First-principles data

Compound  Space group  Case  Functional  Remark  Result
Y4BiSb2As  P2/m  -  r2SCAN+rVV10  -  EFG Vzz (Bi) -1.49 ×10²¹ V/m²; Bi quadrupolar asymmetry parameter ηQ 0.76; magnitude of the Bi quadrupole coupling constant 15.3 MHz; position of the highest-frequency peak in the bismuth NQR spectrum 2.42 MHz; EFG Vzz (As) -0.66 ×10²¹ V/m²; As quadrupolar asymmetry parameter ηQ 0.59
CaTaO3  R3c  -  PBEsol  -  density of states within about 0.2 eV of the Fermi energy 0.313 states/eV per atom; Voigt–Reuss–Hill shear modulus 54.64 GPa; VRH Young's modulus 147.6 GPa; C11 293.2 GPa; C12 154.1 GPa; C13 149.5 GPa
C₄₆H₂₆Cl₆  P1̄  -  r2SCAN+rVV10 shifted to the HSE06 gap  -  direct-transition absorption onset at α = 10 × 10⁴ cm⁻¹ 0.44 eV; ideal PCE at 0.5 μm absorber thickness (direct transitions only) 9.6 %
CsHg₂F₅  Immm  -  r2SCAN  -  electron m* (∥ c) 0.43 m_e; electron effective mass me* along the b direction 0.43 m_e; effective electron mass in the a direction 0.46 m_e
double perovskite strontium aluminum niobate  -  V_O, in the growth that favours it most  r2SCAN with HSE06 band edges  -  energy of defect formation with the Fermi level at the gap centre -0.71 eV
Ta₂NbSnS₈  Pmm2  -  rVV10  -  cell volume per atom 21.2 Å³ per atom
SrAg2SiS3Se  P1  -  HSE06  -  lowest ω_opt(Γ) (< 0 if imaginary) 26.86 1/cm
Ba₃Sr₂Mg₂Au₄  P3̄m1  -  r2SCAN+rVV10  -  Ba 5p electron count per atom (filled states) 6.0; centroid of the occupied Ba 5p PDOS (EF = 0) -14.15 eV; Au 5d electron count per atom (filled states) 9.9; centroid of the occupied Au 5d PDOS (EF = 0) -4.82 eV
Ti₅AgSn₃  P6₃/mcm  -  r2SCAN  -  T_Curie 79 K; magnetic transition temperature from mean-field theory (MFT) 173 K; TCW 173 K; width of the magnon spectrum 208 meV
Mn₅S₆  P3̄1c  -  PBEsol  not the ground state  cell parameter a 5.594 Å; lattice parameter c 10.95 Å; theoretical density 5.228 g/cc; ⟨dNN⟩ 2.281 Å
LaMg₄Pd₂  P4₂/mnm  -  r2SCAN  -  imaginary dielectric function ε2 (interband only) at 0.5 eV 99; imaginary dielectric function ε2 (interband only) at 0.75 eV 49; imaginary dielectric function ε2 (interband only) at 1 eV 40; imaginary dielectric function ε2 (interband only) at 1.25 eV 31; imaginary dielectric function ε2 (interband only) at 1.5 eV 20; imaginary dielectric function ε2 (interband only) at 2 eV 15
IrAgIn₄  I4/mcm  -  r2SCAN  -  imaginary dielectric function ε2 (interband only) at 0.5 eV 103; imaginary dielectric function ε2 (interband only) at 0.75 eV 58; imaginary dielectric function ε2 (interband only) at 1 eV 39; imaginary dielectric function ε2 (interband only) at 1.25 eV 27; imaginary dielectric function ε2 (interband only) at 1.5 eV 18; imaginary dielectric function ε2 (interband only) at 2 eV 12
strontium nitride fluoride  I4₁/amd  -  r2SCAN  -  magnetic moment per atom 0.00 μB per atom
tetragonal BiOCl  P4/nmm  interstitial Cl  r2SCAN+rVV10 with HSE06 band edges  -  full width at half maximum of the emission band at room temperature for electron capture at charge 0 0.59 eV
HgBeS2  P-4m2  -  r2SCAN  -  heat of formation -0.63 eV atom⁻¹
Ti (0001) in contact with TaB (101) (CrB structure)  -  -  r2SCAN+rVV10  this method failed its lab check  interface separation energy 4.97 J m⁻²; effective work of adhesion min(W_sep, 2γ_metal) 4.81 J m⁻²; contact angle θ 0 deg